C$_7$H$_{12}$N$_4$O$_5$ (space group P2$_1$) by r2SCAN+rVV10 -> energy above hull (E$_{hull}$) 299 meV/atom, E$_{coh}$ 4.48 eV per atom, theoretical density 1.67 g/cc